Computed values

hexagonal PtSn by PET-OMat-S (machine-learned potential) => unit cell volume (Z = 2) 83.20 Å³
ordered Si₀.₅Sn₀.₂₅Ge₀.₂₅ in P4̄m2 by r2SCAN => unit cell volume (4 atoms) 96.65 Å³, volume per atom 24.16 Å³
MgMo₅S₈ in F4̄3m by GFN1-xTB (tight binding) => unit cell volume 1113 Å³, number of formula units Z 4, volume per atom 19.88 Å³
Al3GaO4 in P1 by r2SCAN => unit cell volume (8 atoms) 118.3 Å³
smithsonite (zinc(II) carbonate) in R3̄c by LDA => unit cell volume (hexagonal axes) 270.8 Å³, number of atoms in the cell 30, volume per atom 9.027 Å³
dilead trioxide in R3c by r2SCAN => unit cell volume (hexagonal axes, Z = 6) 460.5 Å³
MoN₂Ti in P3m1 by PBE => unit cell volume 47.96 Å³, number of formula units Z 1, volume per atom 11.99 Å³
B₂MgO₆Si in R3̄ by HSE06+D3 => unit cell volume (hexagonal axes, 30 atoms) 240.6 Å³, volume per atom 8.020 Å³